{"formula": "Ba2Nb2O7", "sg": "C2/m", "case": "at 300 K", "xc": "r2SCAN", "lattice thermal conductivity along the a axis [W/(m K)]": 2.6, "κph ∥ b [W/(m K)]": 1.5, "lattice thermal conductivity along the c axis [W/(m K)]": 1.8}
{"formula": "Rb₂W₃O₉(TeO₃)", "sg": "P31c, no. 159", "case": "T/K = 300", "xc": "r2SCAN", "phonon thermal conductivity (κph) [W/(m K)]": 1.2, "lattice contribution to thermal conductivity in the isotopically pure limit [W/(m K)]": 1.2, "lattice thermal conductivity at a grain size of 100 nm [W/(m K)]": 1.1, "thermal diffusivity of the lattice [mm²/s]": 0.59, "volumetric specific heat at constant volume [MJ/(m³ K)]": 2.02, "anharmonic linewidth/frequency (heat-capacity-weighted, %)": 3.0}
{"formula": "BaAgBiSe3", "sg": "P21/m", "case": "at 300 K", "xc": "r2SCAN+rVV10", "phonon thermal conductivity (κph) [W/(m K)]": 0.93, "lattice contribution to thermal conductivity in the isotopically pure limit [W/(m K)]": 0.93, "lattice thermal conductivity at a grain size of 100 nm [W/(m K)]": 0.70, "thermal diffusivity of the lattice [mm²/s]": 0.66, "volumetric specific heat at constant volume [MJ/(m³ K)]": 1.42, "anharmonic linewidth/frequency (heat-capacity-weighted, %)": 5.9}
{"formula": "NiRhTeO₆", "sg": "P4₂nm, no. 102", "case": "T/K = 600", "xc": "r2SCAN+U", "phonon thermal conductivity (κph) [W/(m K)]": 13, "lattice contribution to thermal conductivity in the isotopically pure limit [W/(m K)]": 13, "lattice thermal conductivity at a grain size of 100 nm [W/(m K)]": 8.6, "thermal diffusivity of the lattice [mm²/s]": 3.5, "volumetric specific heat at constant volume [MJ/(m³ K)]": 3.55, "anharmonic linewidth/frequency (heat-capacity-weighted, %)": 1.9}
{"formula": "CoGeF₆", "sg": "R3̄, no. 148", "case": "T/K = 600", "xc": "r2SCAN+U", "phonon thermal conductivity (κph) [W/(m K)]": 3.1, "lattice contribution to thermal conductivity in the isotopically pure limit [W/(m K)]": 3.1, "lattice thermal conductivity at a grain size of 100 nm [W/(m K)]": 2.7, "thermal diffusivity of the lattice [mm²/s]": 0.95, "volumetric specific heat at constant volume [MJ/(m³ K)]": 3.28, "anharmonic linewidth/frequency (heat-capacity-weighted, %)": 5.8}
{"formula": "Sr₄PdO₆", "sg": "R3̄c, no. 167", "case": "T/K = 600", "xc": "r2SCAN", "phonon thermal conductivity (κph) [W/(m K)]": 2.1, "lattice contribution to thermal conductivity in the isotopically pure limit [W/(m K)]": 2.1, "lattice thermal conductivity at a grain size of 100 nm [W/(m K)]": 1.8, "thermal diffusivity of the lattice [mm²/s]": 0.77, "volumetric specific heat at constant volume [MJ/(m³ K)]": 2.68, "anharmonic linewidth/frequency (heat-capacity-weighted, %)": 4.2}
{"formula": "Gd₂SiO₄Te", "sg": "Pbcm, no. 57", "case": "T/K = 300", "xc": "r2SCAN", "lattice thermal conductivity along the a axis [W/(m K)]": 2.4, "κph ∥ b [W/(m K)]": 3.3, "lattice thermal conductivity along the c axis [W/(m K)]": 2.0}
{"formula": "Sr₃CaPtO₆", "sg": "R3̄c, no. 167", "case": "T/K = 600", "xc": "r2SCAN", "phonon thermal conductivity (κph) [W/(m K)]": 2.9, "lattice contribution to thermal conductivity in the isotopically pure limit [W/(m K)]": 2.9, "lattice thermal conductivity at a grain size of 100 nm [W/(m K)]": 2.4, "thermal diffusivity of the lattice [mm²/s]": 1.0, "volumetric specific heat at constant volume [MJ/(m³ K)]": 2.75, "anharmonic linewidth/frequency (heat-capacity-weighted, %)": 3.5}
{"formula": "Sr₄SiP₄", "sg": "P4₂/nmc, no. 137", "case": "T/K = 600", "xc": "r2SCAN+rVV10", "lattice thermal conductivity along the a axis [W/(m K)]": 2.1, "κph ∥ b [W/(m K)]": 2.1, "lattice thermal conductivity along the c axis [W/(m K)]": 2.1}
{"formula": "AlSe", "sg": "C2/m", "case": "at 300 K", "xc": "r2SCAN+rVV10", "phonon thermal conductivity (κph) [W/(m K)]": 7.2, "lattice contribution to thermal conductivity in the isotopically pure limit [W/(m K)]": 7.6, "lattice thermal conductivity at a grain size of 100 nm [W/(m K)]": 4.5, "thermal diffusivity of the lattice [mm²/s]": 4.9, "volumetric specific heat at constant volume [MJ/(m³ K)]": 1.47, "anharmonic linewidth/frequency (heat-capacity-weighted, %)": 0.82}
{"formula": "Ba₂GeTe₂Se₂", "sg": "P2₁/m, no. 11", "case": "T/K = 600", "xc": "r2SCAN+rVV10", "phonon thermal conductivity (κph) [W/(m K)]": 0.50, "lattice contribution to thermal conductivity in the isotopically pure limit [W/(m K)]": 0.51, "lattice thermal conductivity at a grain size of 100 nm [W/(m K)]": 0.44, "thermal diffusivity of the lattice [mm²/s]": 0.41, "volumetric specific heat at constant volume [MJ/(m³ K)]": 1.22, "anharmonic linewidth/frequency (heat-capacity-weighted, %)": 6.6}
{"formula": "Al2(SeO4)3", "sg": "R-3", "case": "at 600 K", "xc": "r2SCAN", "phonon thermal conductivity (κph) [W/(m K)]": 1.6, "lattice contribution to thermal conductivity in the isotopically pure limit [W/(m K)]": 1.6, "lattice thermal conductivity at a grain size of 100 nm [W/(m K)]": 1.5, "thermal diffusivity of the lattice [mm²/s]": 0.57, "volumetric specific heat at constant volume [MJ/(m³ K)]": 2.80, "anharmonic linewidth/frequency (heat-capacity-weighted, %)": 6.1}
{"formula": "1T-PtS₂", "case": "T/K = 600", "xc": "r2SCAN+rVV10", "phonon thermal conductivity (κph) [W/(m K)]": 40, "lattice contribution to thermal conductivity in the isotopically pure limit [W/(m K)]": 41, "lattice thermal conductivity at a grain size of 100 nm [W/(m K)]": 20, "thermal diffusivity of the lattice [mm²/s]": 19, "volumetric specific heat at constant volume [MJ/(m³ K)]": 2.14, "anharmonic linewidth/frequency (heat-capacity-weighted, %)": 0.68}
{"formula": "MnGe", "sg": "P2₁3, no. 198", "case": "T/K = 600", "xc": "r2SCAN", "remark": "metallic, and in good metals electrons carry most of the heat; the lattice part leaves out scattering by electrons, so may be too high", "phonon thermal conductivity (κph) [W/(m K)]": 1.8, "lattice contribution to thermal conductivity in the isotopically pure limit [W/(m K)]": 1.8, "lattice thermal conductivity at a grain size of 100 nm [W/(m K)]": 1.5, "thermal diffusivity of the lattice [mm²/s]": 0.64, "volumetric specific heat at constant volume [MJ/(m³ K)]": 2.85, "anharmonic linewidth/frequency (heat-capacity-weighted, %)": 4.5}
{"formula": "ferroelectric LiTaO3", "sg": "R3c", "case": "at 300 K", "xc": "r2SCAN", "lattice thermal conductivity along the a axis [W/(m K)]": 5.9, "κph ∥ b [W/(m K)]": 5.9, "lattice thermal conductivity along the c axis [W/(m K)]": 8.2, "experiment": "thermal conductivity = 4.2 W/(m K) (single crystal), thermal conductivity = 4.4 W/(m K) (trigonal)"}
{"formula": "coesite (SiO₂)", "case": "T/K = 300", "xc": "r2SCAN", "phonon thermal conductivity (κph) [W/(m K)]": 8.7, "lattice contribution to thermal conductivity in the isotopically pure limit [W/(m K)]": 8.7, "lattice thermal conductivity at a grain size of 100 nm [W/(m K)]": 5.9, "thermal diffusivity of the lattice [mm²/s]": 4.1, "volumetric specific heat at constant volume [MJ/(m³ K)]": 2.14, "anharmonic linewidth/frequency (heat-capacity-weighted, %)": 1.2, "experiment": "SiO2 (amorphous, fused silica (transparent)): thermal conductivity = 1.38 W/(m K)"}